Compound, Space group, Functional, Result
Mg16FeAl12, R3m, r2SCAN, energy above hull (E_hull) 57 meV/atom; energy of cohesion 2.58 eV per atom; Fermi-level density of states 0.35 per eV per atom; γ_band 23.8 mJ/(mol K²); ρ_calc 2.28 g/cm^3
Zn2Al, I4/mmm, r2SCAN, energy above hull (E_hull) 39 meV/atom; energy of cohesion 2.14 eV per atom; Fermi-level density of states 0.28 per eV per atom; γ_band 1.95 mJ/(mol K²); ρ_calc 5.81 g/cm^3
Ho8CoGa3, P6_3mc, r2SCAN, energy above hull (E_hull) 0.0 meV/atom; Fermi-level density of states 0.05 per eV per atom; γ_band 1.4 mJ/(mol K²); ρ_calc 9.06 g/cm^3
CaHgGe, P6_3mc, r2SCAN, energy above hull (E_hull) 0.0 meV/atom; energy of cohesion 2.69 eV per atom; Fermi-level density of states 0.04 per eV per atom; γ_band 0.24 mJ/(mol K²); ρ_calc 7.46 g/cm^3; spin-orbit-corrected formation energy per atom -0.590 eV per atom